Compound, Space group, Theory, Remark, Result
trigonal Tc2AcO8I, P-3m1, r2SCAN shifted to the HSE06 gap, -, "calculated onset energy in excess of the band gap Eg 0.06 eV; direct optical absorption onset E_onset at 10 μm⁻¹ 2.54 eV; 589 nm absorption coefficient due to k-conserving transitions 0.00 per μm; ideal solar cell efficiency η (thickness L = 0.5 μm, direct absorption) 14.6 %"
tetragonal In5AuTe8, P-42m, r2SCAN+rVV10 shifted to the HSE06 gap, -, "calculated onset energy in excess of the band gap Eg 0.08 eV; direct optical absorption onset E_onset at 10 μm⁻¹ 1.91 eV; 589 nm absorption coefficient due to k-conserving transitions 13 per μm; ideal solar cell efficiency η (thickness L = 0.5 μm, direct absorption) 27.8 %"
triclinic C15H9BrN2O, P-1, r2SCAN+rVV10 shifted to the HSE06 gap, -, "calculated onset energy in excess of the band gap Eg 0.05 eV; direct optical absorption onset E_onset at 10 μm⁻¹ 3.07 eV; 589 nm absorption coefficient due to k-conserving transitions 0.00 per μm; ideal solar cell efficiency η (thickness L = 0.5 μm, direct absorption) 4.5 %"
CaBiBS4, C2/m, r2SCAN+rVV10 shifted to the HSE06 gap, -, "calculated onset energy in excess of the band gap Eg 0.48 eV; direct optical absorption onset E_onset at 10 μm⁻¹ 3.25 eV; 589 nm absorption coefficient due to k-conserving transitions 0.00 per μm; ideal solar cell efficiency η (thickness L = 0.5 μm, direct absorption) 4.0 %"
orthorhombic CuSbOSe, Aem2, r2SCAN shifted to the HSE06 gap, -, "calculated onset energy in excess of the band gap Eg 0.52 eV; direct optical absorption onset E_onset at 10 μm⁻¹ 2.43 eV; 589 nm absorption coefficient due to k-conserving transitions 1.8 per μm; ideal solar cell efficiency η (thickness L = 0.5 μm, direct absorption) 16.8 %"
rhombohedral MoAlIn2O6, R3, r2SCAN+U shifted to the HSE06 gap, -, "calculated onset energy in excess of the band gap Eg 1.23 eV; direct optical absorption onset E_onset at 10 μm⁻¹ 4.10 eV; 589 nm absorption coefficient due to k-conserving transitions 0.20 per μm; ideal solar cell efficiency η (thickness L = 0.5 μm, direct absorption) 7.6 %"
monoclinic Zr2CrIn2Se6, C2/m, r2SCAN+rVV10 shifted to the HSE06 gap, -, "calculated onset energy in excess of the band gap Eg 0.31 eV; direct optical absorption onset E_onset at 10 μm⁻¹ 0.86 eV; 589 nm absorption coefficient due to k-conserving transitions 24 per μm; ideal solar cell efficiency η (thickness L = 0.5 μm, direct absorption) 8.8 %"
monoclinic C17H15ClO2, P2_1, r2SCAN+rVV10 shifted to the HSE06 gap, -, "calculated onset energy in excess of the band gap Eg 0.04 eV; direct optical absorption onset E_onset at 10 μm⁻¹ 2.79 eV; 589 nm absorption coefficient due to k-conserving transitions 0.00 per μm; ideal solar cell efficiency η (thickness L = 0.5 μm, direct absorption) 7.4 %"
monoclinic BiSmK2Se4, P2/m, r2SCAN+rVV10 shifted to the HSE06 gap, 4f levels left out, "calculated onset energy in excess of the band gap Eg 0.23 eV; direct optical absorption onset E_onset at 10 μm⁻¹ 3.20 eV; 589 nm absorption coefficient due to k-conserving transitions 0.00 per μm; ideal solar cell efficiency η (thickness L = 0.5 μm, direct absorption) 8.4 %"
rhombohedral NpCl6, R-3, r2SCAN+rVV10 shifted to the HSE06 gap, -, "calculated onset energy in excess of the band gap Eg 0.04 eV; direct optical absorption onset E_onset at 10 μm⁻¹ 2.74 eV; 589 nm absorption coefficient due to k-conserving transitions 0.00 per μm; ideal solar cell efficiency η (thickness L = 0.5 μm, direct absorption) 8.5 %"
orthorhombic PaNiSrS3, Cmcm, r2SCAN shifted to the HSE06 gap, -, "calculated onset energy in excess of the band gap Eg 0.04 eV; direct optical absorption onset E_onset at 10 μm⁻¹ 0.97 eV; 589 nm absorption coefficient due to k-conserving transitions 31 per μm; ideal solar cell efficiency η (thickness L = 0.5 μm, direct absorption) 21.0 %"
monoclinic Pd3NiRb2F12, C2, r2SCAN+U shifted to the HSE06 gap, -, "calculated onset energy in excess of the band gap Eg 0.12 eV; direct optical absorption onset E_onset at 10 μm⁻¹ 2.96 eV; 589 nm absorption coefficient due to k-conserving transitions 0.00 per μm; ideal solar cell efficiency η (thickness L = 0.5 μm, direct absorption) 10.1 %"
triclinic IrSrLi2F8, P-1, r2SCAN shifted to the HSE06 gap, -, "calculated onset energy in excess of the band gap Eg 0.03 eV; direct optical absorption onset E_onset at 10 μm⁻¹ 5.44 eV; 589 nm absorption coefficient due to k-conserving transitions 0.00 per μm; ideal solar cell efficiency η (thickness L = 0.5 μm, direct absorption) 4.7 %"
monoclinic V3Cr2TlS8, Cm, r2SCAN shifted to the HSE06 gap, -, "calculated onset energy in excess of the band gap Eg 0.20 eV; direct optical absorption onset E_onset at 10 μm⁻¹ 1.89 eV; 589 nm absorption coefficient due to k-conserving transitions 16 per μm; ideal solar cell efficiency η (thickness L = 0.5 μm, direct absorption) 23.4 %"
trigonal Y2SiCl2, P-3m1, r2SCAN+rVV10 shifted to the HSE06 gap, -, "calculated onset energy in excess of the band gap Eg 0.53 eV; direct optical absorption onset E_onset at 10 μm⁻¹ 0.87 eV; ideal solar cell efficiency η (thickness L = 0.5 μm, direct absorption) 3.1 %"
monoclinic HgAg2SiSe2S2, C2, r2SCAN shifted to the HSE06 gap, -, "calculated onset energy in excess of the band gap Eg 0.20 eV; direct optical absorption onset E_onset at 10 μm⁻¹ 2.53 eV; 589 nm absorption coefficient due to k-conserving transitions 5.0 per μm; ideal solar cell efficiency η (thickness L = 0.5 μm, direct absorption) 26.1 %"
tetragonal AlCuTeO6, P4_2nm, r2SCAN shifted to the HSE06 gap, -, "calculated onset energy in excess of the band gap Eg 0.21 eV; direct optical absorption onset E_onset at 10 μm⁻¹ 2.69 eV; 589 nm absorption coefficient due to k-conserving transitions 0.00 per μm; ideal solar cell efficiency η (thickness L = 0.5 μm, direct absorption) 12.9 %"
orthorhombic Cr2Se2BrCl, Pmm2, r2SCAN+rVV10 shifted to the HSE06 gap, -, "calculated onset energy in excess of the band gap Eg 0.06 eV; direct optical absorption onset E_onset at 10 μm⁻¹ 1.30 eV; ideal solar cell efficiency η (thickness L = 0.5 μm, direct absorption) 31.1 %"
tetragonal AlZn2CuTe4, I-42m, r2SCAN+rVV10 shifted to the HSE06 gap, -, "calculated onset energy in excess of the band gap Eg 0.08 eV; direct optical absorption onset E_onset at 10 μm⁻¹ 3.11 eV; 589 nm absorption coefficient due to k-conserving transitions 0.00 per μm; ideal solar cell efficiency η (thickness L = 0.5 μm, direct absorption) 15.0 %"
rhombohedral IrSF, R3m, r2SCAN shifted to the HSE06 gap + SOC, -, "calculated onset energy in excess of the band gap Eg 0.72 eV; direct optical absorption onset E_onset at 10 μm⁻¹ 2.95 eV; 589 nm absorption coefficient due to k-conserving transitions 0.00 per μm; ideal solar cell efficiency η (thickness L = 0.5 μm, direct absorption) 5.3 %"
tetragonal Sn4GeTe5, I4, r2SCAN+rVV10 shifted to the HSE06 gap, -, "calculated onset energy in excess of the band gap Eg 0.04 eV; direct optical absorption onset E_onset at 10 μm⁻¹ 0.84 eV; 589 nm absorption coefficient due to k-conserving transitions 130 per μm; ideal solar cell efficiency η (thickness L = 0.5 μm, direct absorption) 18.3 %"
monoclinic CrAgO4, P2_1/c, r2SCAN shifted to the HSE06 gap, -, "calculated onset energy in excess of the band gap Eg 0.04 eV; direct optical absorption onset E_onset at 10 μm⁻¹ 1.70 eV; ideal solar cell efficiency η (thickness L = 0.5 μm, direct absorption) 28.1 %"
tetragonal BaGe2As2, P4_2mc, r2SCAN+rVV10 shifted to the HSE06 gap, -, "calculated onset energy in excess of the band gap Eg 0.87 eV; direct optical absorption onset E_onset at 10 μm⁻¹ 1.79 eV; 589 nm absorption coefficient due to k-conserving transitions 17 per μm; ideal solar cell efficiency η (thickness L = 0.5 μm, direct absorption) 11.2 %"
trigonal Sn2PbBa3O9, P-3m1, r2SCAN shifted to the HSE06 gap, -, "calculated onset energy in excess of the band gap Eg 0.48 eV; direct optical absorption onset E_onset at 10 μm⁻¹ 3.45 eV; 589 nm absorption coefficient due to k-conserving transitions 5.0 per μm; ideal solar cell efficiency η (thickness L = 0.5 μm, direct absorption) 19.3 %"